DFT results

formula & symmetry & system & theory & isomer shift against CaSnO3 or SnO2 (Sn) [mm/s] & quadrupole splitting (Sn) [mm/s] & field gradient Vzz (Sn) [×10²¹ V/m²] & field gradient's asymmetry (Sn) \\
\hline
CsSn & I41/acd & 119Sn Mössbauer spectrum & DFT-r2SCAN & 2.28 & 0.34 & -3.92 & 0.56 \\
La$_5$SnSe$_4$ & I4/m, No. 87 & 119Sn Mössbauer resonance & r2SCAN+rVV10 & 2.01 & -0.28 & 3.36 & 0.00 \\
Ca$_2$SnN$_2$ & Cmce, No. 64 & 119Sn Mössbauer resonance & DFT-r2SCAN & 1.65 & -1.49 & 17.6 & 0.37 \\
KPuSn$_2$F$_8$ & P$\bar{1}$, No. 2 & 119Sn Mössbauer resonance & DFT-r2SCAN & 3.78 & 1.83 & -22.0 & 0.21 \\
Ni$_{14}$SnSb & P4/mmm, No. 123 & 119Sn Mössbauer resonance & DFT-r2SCAN & 1.35 & -0.17 & 2.05 & 0.00 \\
Hf$_2$AlSn & P2$_1$/m, No. 11 & 119Sn Mössbauer resonance & DFT-r2SCAN & 1.62 & 0.18 & -2.12 & 0.03 \\
BaPtSn2Si & I4mm & 119Sn Mössbauer spectrum & DFT-r2SCAN & 2.15 & -1.50 & 17.6 & 0.42 \\
YIn$_2$Sn & P4/mmm, No. 123 & 119Sn Mössbauer resonance & DFT-r2SCAN & 2.36 & -1.76 & 21.3 & 0.00 \\
Rb$_3$Sn$_4$Br$_{12}$ & Im$\bar{3}$, No. 204 & 119Sn Mössbauer resonance & r2SCAN+rVV10 & 3.67 & -0.13 & 1.57 & 0.00 \\
Ba3Ag4Sn2 & C2/m & 119Sn Mössbauer spectrum & DFT-r2SCAN & 1.96 & 1.22 & -14.0 & 0.54 \\
CuSnAsSe$_3$ & P2$_1$/m, No. 11 & 119Sn Mössbauer resonance & DFT-r2SCAN & 3.61 & -0.59 & 7.06 & 0.31 \\
Sc$_4$ZnSnO & Cmcm, No. 63 & 119Sn Mössbauer resonance & DFT-r2SCAN & 1.75 & 0.35 & -4.25 & 0.04 \\